Computed values

| Crystal | Symmetry | Method | Result |
|---|---|---|---|
| Ge2Ni3Pt2Si3 | P3m1, no. 156 | PET-OMat-S (machine-learned potential) | unit cell volume 155.1 Å³; number of atoms in the cell 10; volume per atom 15.51 Å³ |
| Cl12Mn5Sn | C2/m, no. 12 | r2SCAN+U+rVV10 | conventional cell volume (36 atoms) 859.7 Å³ |
| LaNb2O14Y5 | C2/m, no. 12 | r2SCAN | cell volume V 587.1 Å³; number of formula units Z 2 |
| NiRu | Pmm2, no. 25 | LDA | unit cell volume (Z = 3) 70.08 Å³ |
| Sc2AsPO6 | R3m | HSE06 | unit cell volume (hexagonal axes, 30 atoms) 434.2 Å³; volume per atom 14.47 Å³ |
| rock-salt SSc | Fm-3m, no. 225 | PBEsol | unit-cell volume 136.0 Å³; number of atoms in the cell 8; volume per atom 17.01 Å³ |
| Ga3In | Cm, no. 8 | r2SCAN | unit cell volume 172.5 Å³; number of formula units Z 2 |
| C3GeSi3Sn | P3m1, no. 156 | GFN1-xTB (tight binding) | conventional cell volume 114.6 Å³; number of formula units Z 1 |
| HfNi2Ga | Immm | HISS | unit cell volume (Z = 2) 108.9 Å³; volume per atom 13.61 Å³ |
| HfB | Cmcm | r2SCAN | volume of the conventional unit cell (Z = 4) 102.9 Å³ |
| Ca2CoLaSr | P4/mmm, no. 123 | r2SCAN | unit cell volume 183.2 Å³; number of atoms in the cell 5; volume per atom 36.65 Å³ |
| Ba2MnO6Sb | I4/mmm, no. 139 | r2SCAN | cell volume V (20 atoms) 268.8 Å³; volume per atom 13.44 Å³ |
| NaBC | P63/mmc | PET-MAD-S 1.6 (machine-learned potential) | volume of the unit cell 56.12 Å³; number of atoms in the cell 6 |
| Ru | Im-3m | PET-OMat-S (machine-learned potential) | unit cell volume (2 atoms) 28.59 Å³; volume per atom 14.30 Å³ |
| AgNaS4SnZn | I-4, no. 82 | LDA | unit cell volume 356.8 Å³; number of formula units Z 2 |
| Al3B4Ca2GaO14 | R3, no. 146 | PBEsol | unit-cell volume (hexagonal axes) 954.1 Å³; number of formula units Z 3; volume per atom 13.25 Å³ |